First-principles data

Calculations on orthorhombic barium disilicide (space group Pnma, orthorhombic) (-0.75% (010) biaxial strain) with r2SCAN yield a d_max from Si to its first coordination shell of 2.412 Å and a strain perpendicular to the (010) plane of 0.501 %.